Q: What does r²SCAN give for orthorhombic Y₇Ni₂Se₂ in Imm2?
A: The unit cell volume (Z = 2) is 543.4 Å³.

Task: estimate the r²SCAN result for Tl2Sn3Se4 in Cm.
Answer: unit cell volume 527.2 Å³ and number of formula units Z 2

Task: estimate the HSE06 result for ZnIn3SbTe4 in P1.
Answer: unit cell volume (Z = 1) 313.8 Å³

Q: What does r2SCAN+D3(BJ) give for In2AlGaO6 in Cm?
A: The unit cell volume is 244.1 Å³ and the number of formula units Z is 2.

Q: What does r²SCAN give for HoNbB4 in P6/mmm?
A: The unit cell volume is 61.74 Å³, the number of formula units Z is 1 and the volume per atom is 10.29 Å³.

Q: What does r²SCAN give for SrRu2Ga5 in Immm?
A: The unit cell volume (Z = 2) is 297.5 Å³ and the volume per atom is 18.59 Å³.

Task: estimate the GFN1-xTB (tight binding) result for dhcp elemental silver.
Answer: unit cell volume 75.69 Å³ and number of atoms in the cell 4

Q: What does PET-OMAD-S+D3(BJ) (machine-learned potential) give for MgHgS2 in R3m?
A: The unit cell volume (hexagonal axes) is 277.7 Å³ and the number of formula units Z is 3.

Task: estimate the PBEsol result for monoclinic KZrSe₂F in P2₁/m.
Answer: unit cell volume 247.6 Å³ and number of atoms in the cell 10

Q: What does PBEsol give for GaInO3 in Cm?
A: The unit cell volume (Z = 4) is 240.7 Å³.

Q: What does r²SCAN give for monoclinic cesium tetrafluoroarsenate(III) in P2₁?
A: The unit cell volume (12 atoms) is 241.8 Å³ and the volume per atom is 20.15 Å³.

Q: What does r2SCAN+U give for orthorhombic nickel selenate in Cmcm?
A: The unit cell volume is 280.6 Å³ and the number of formula units Z is 4.

Q: What does PBEsol give for La12NiAuIn4 in P-62m?
A: The unit cell volume is 535.7 Å³ and the number of formula units Z is 1.

Task: estimate the LDA result for orthorhombic InB₇N₈ in Amm2.
Answer: unit cell volume 312.8 Å³ and number of formula units Z 2

Task: estimate the r²SCAN result for rhombohedral Sc₄Ir₂Ga in R3̄m.
Answer: unit cell volume (hexagonal axes, Z = 3) 400.7 Å³ and volume per atom 19.08 Å³

Task: estimate the rigid-ion Morse (force field) result for Mg4ZnO5 in I4/mmm.
Answer: unit cell volume (20 atoms) 188.7 Å³ and volume per atom 9.434 Å³

Q: What does MACE-MPA-0 (machine-learned potential) give for rhombohedral Hf₂V₃Pt in R3̄m?
A: The unit cell volume (hexagonal axes, Z = 3) is 296.0 Å³.

Task: estimate the HISS result for trigonal ZrTiNb₂Mn₈ in P3m1 (remark: doubtful: the cells may be in different spin or electronic states, so their differences needn't come from the stated change).
Answer: unit cell volume 153.5 Å³, number of atoms in the cell 12 and volume per atom 12.79 Å³

Task: estimate the PET-OMat-S (machine-learned potential) result for tetragonal Ni₅GaP in P4/mmm.
Answer: unit cell volume 80.99 Å³ and number of atoms in the cell 7

Q: What does PET-OMat-S (machine-learned potential) give for orthorhombic Ta₄TiTl₃ in Cmmm?
A: The unit cell volume (16 atoms) is 313.9 Å³ and the volume per atom is 19.62 Å³.

Task: estimate the r²SCAN result for orthorhombic SrCdGe in Pnma.
Answer: unit cell volume 307.4 Å³ and number of formula units Z 4

Task: estimate the PET-OMat-S (machine-learned potential) result for rhombohedral ZrGeN₂ in R3̄m.
Answer: unit cell volume (hexagonal axes, Z = 3) 158.6 Å³

Task: estimate the PBEsol result for B2 plutonium monoselenide.
Answer: unit cell volume (2 atoms) 43.01 Å³

Task: estimate the PBEsol result for TaSiC2 in P63mc.
Answer: unit cell volume 97.38 Å³ and number of atoms in the cell 8